DFT results

compound & space group & system & functional & remark & result \\
\hline
monoclinic K2BiPuSe4 & P2/m, No. 10 & - & r2SCAN+rVV10 shifted to the HSE06 gap & - & calculated onset above band gap 0.39 eV; onset of direct absorption at 10 per μm 3.74 eV; direct absorption at 589 nm 0.23 per μm; efficiency of an ideal solar cell 0.5 μm thick by direct absorption 13.4 % \\
orthorhombic Ta3V2B6 & Cmmm, No. 65 & - & the bands' velocities (r2SCAN, with PBEsol's spin-orbit correction) & - & plasma energy in r2SCAN 4.44 eV \\
Ba2LaZrO6 & C2/m & -1.6% uniaxial strain along [010] & DFT (r2SCAN) & without LO-TO splitting & highest zone-center phonon 684 cm⁻¹ \\
tetragonal calcium dioxide & I4/mmm, No. 139 & Ca 2p3/2 core level & hybrid DFT (HSE06) & - & binding energy from the valence band top 344.06 eV \\